Simulation summary

Within DFT-PBEsol, LaRuP (P4/nmm) is found to have a cell volume V (Z = 2) of 125.0 Å³. La2NBi (No. 129) was studied in DFT (r2SCAN), where its cell volume V (8 atoms) equals 222.6 Å³. gallium vanadate (No. 12) was studied in r2SCANh, where its cell volume V (24 atoms) equals 269.0 Å³. Within SCAN+rVV10, ordered CdS0.2Te0.8 (No. 44) is found to have a cell volume V (20 atoms) of 645.5 Å³. Within DFT (r2SCAN), CdTa2O6 (P-31m) is found to have a cell volume V (9 atoms) of 114.8 Å³ and a volume per atom of 12.75 Å³. Within r2SCAN+U+rVV10, MgMnO3 (No. 148) is found to have a cell volume V (hexagonal axes, 30 atoms) of 288.0 Å³. NiBi2 (No. 157) was studied in DFT-PBEsol, where its cell volume V equals 210.0 Å³ and its number of formula units Z equals 3. Mo3IrO8 (No. 148) was studied in DFT-PBE, where its cell volume V (hexagonal axes, Z = 3) equals 372.3 Å³. Y4C2F (No. 74) was studied in hybrid DFT (HSE06), where its cell volume V equals 530.6 Å³, its number of formula units Z equals 4 and its volume per atom equals 18.95 Å³. Ba2BiInSe5 (No. 36) was studied in MS2, where its cell volume V equals 1101 Å³ and its number of formula units Z equals 4. Within DFT (r2SCAN), Y2CuZn (No. 123) is found to have a cell volume V (Z = 1) of 86.84 Å³. La3LuSc2O9 (No. 156) was studied in hybrid DFT (HSE06), where its cell volume V equals 210.1 Å³, its number of atoms in the cell equals 15 and its volume per atom equals 14.01 Å³.